DFT results

TiWSSe3 in P3m1 was studied in r²SCAN+D3(BJ), where its mass per unit volume equals 6.755 g/cm³, its nearest-neighbor distance averaged over all atoms equals 2.498 Å, its a-axis length equals 3.347 Å, its length of lattice vector c equals 12.68 Å and its average W-site bond length (6 nearest neighbors) equals 2.538 Å.
melilite-type Pr2Be2GeO7 was studied in r2SCAN meta-GGA, where its highest longitudinal-optic (LO) polar mode frequency equals 1005 cm^-1.